Simulation summary

| formula | space group | functional | remark | result |
|---|---|---|---|---|
| LaPdAl2Ge | C2 | SevenNet-0 (machine-learned potential) | - | volume of the conventional unit cell 200.6 Å³; number of atoms in the cell 10; volume per atom 20.06 Å³ |
| InP | P6_3/mmc | GFN1-xTB (tight binding) | - | volume of the unit cell (Z = 2) 82.29 Å³ |
| Ca2O2BrCl2 | C2/m | r2SCAN meta-GGA | - | volume of the unit cell (14 atoms) 301.9 Å³ |
| Cs2Na2IrO4 | C2/m | r2SCAN meta-GGA | - | unit-cell volume 658.8 Å³; number of formula units Z 4; volume per atom 18.30 Å³ |
| InGeTe | R-3m | r²SCAN+rVV10 | - | cell volume (hexagonal axes, Z = 6) 561.4 Å³; volume per atom 31.19 Å³ |
| OsRhAs2 | P2_1/m | r2SCAN meta-GGA | - | unit cell volume (8 atoms) 125.5 Å³ |
| Al3PN2 | P3m1 | DFT (PBEsol) | - | cell volume 79.09 Å³; number of formula units Z 1 |
| LaGa6 | I4/mmm | r2SCAN meta-GGA | - | unit cell volume 555.0 Å³; number of formula units Z 4 |
| ZrSiO4 | Imm2 | DFT (PBE) | - | volume of the conventional unit cell 583.5 Å³; number of formula units Z 4 |
| CsNi2Sb2 | I4/mmm | r²SCAN+rVV10 | - | unit-cell volume (10 atoms) 266.3 Å³ |
| Ca2V2O7 | C2/m | PET-MAD-S 1.6+D3(BJ) (machine-learned potential) | - | volume of the unit cell 319.9 Å³; number of atoms in the cell 22 |
| CoPdSb | P4/nmm | r2SCAN meta-GGA | - | unit cell volume 95.82 Å³; number of atoms in the cell 6 |
| Ir4Bi4TeS3 | R3 | DFT-LDA | - | conventional cell volume (hexagonal axes) 711.8 Å³; number of formula units Z 3 |
| SrFe2O6 | P-31m | DFT (PBE) | - | volume of the conventional unit cell 113.3 Å³; number of formula units Z 1; volume per atom 12.59 Å³ |
| HfGa8C7 | R-3m | HSE06 hybrid DFT | - | cell volume (hexagonal axes) 589.4 Å³; number of formula units Z 3; volume per atom 12.28 Å³ |
| RbClO4 | I4_1/amd | HSE06 hybrid DFT | - | unit cell volume 412.6 Å³; number of formula units Z 4 |
| Sc2Co2RhSn2 | Cm | r2SCAN meta-GGA | - | unit cell volume 235.7 Å³; number of formula units Z 2 |
| Ta5W | P4/mmm | HSE06 hybrid DFT | - | unit cell volume (6 atoms) 106.3 Å³; volume per atom 17.72 Å³ |
| Ba7GaBi2O2 | I4/mmm | SevenNet-0 (machine-learned potential) | - | unit cell volume 888.1 Å³; number of formula units Z 2; volume per atom 37.00 Å³ |
| Mg3Ag2Cd3 | P-62m | r2SCAN meta-GGA | - | unit cell volume 160.3 Å³; number of formula units Z 1 |
| Cu5Hg2Ga | Fmmm | PET-OMAD-S (machine-learned potential) | doubtful | unit cell volume (32 atoms) 444.1 Å³ |
| Ba2N | R-3m | r²SCAN+rVV10 | - | unit cell volume (hexagonal axes, 9 atoms) 312.2 Å³; volume per atom 34.69 Å³ |
| BiScO3 | R3c | DFT (PBEsol) | - | unit-cell volume (hexagonal axes) 405.5 Å³; number of formula units Z 6 |
| Sc4SiSe3 | I4/mmm | r2SCAN meta-GGA | - | volume of the conventional unit cell (16 atoms) 326.9 Å³ |
| PrPd2H2 | P6/mmm | r2SCAN meta-GGA | - | conventional cell volume (Z = 1) 68.55 Å³ |
| KYGeS4 | P2_1 | HSE06 hybrid DFT | - | volume of the conventional unit cell (14 atoms) 363.7 Å³ |
| RbZn4P3 | P4/mmm | r²SCAN+rVV10 | - | volume of the conventional unit cell 161.6 Å³; number of atoms in the cell 8 |
| BaLa2Ag3 | P4/mmm | DFT (PBEsol) | - | cell volume 169.1 Å³; number of atoms in the cell 6 |
| LiVO3 | R3c | DFT (PBEsol) | - | unit cell volume (hexagonal axes, 30 atoms) 281.4 Å³ |
| rock-salt YS | - | DFT (PBEsol) | - | volume of the conventional unit cell 162.7 Å³; number of formula units Z 4; volume per atom 20.33 Å³ |
| SrCuIn5 | I4/mmm | r2SCAN meta-GGA | - | volume of the conventional unit cell (84 atoms) 2153 Å³; volume per atom 25.63 Å³ |
| Ca4TiSiO8 | Cmmm | DFT (PBEsol) | - | conventional cell volume 317.6 Å³; number of formula units Z 2 |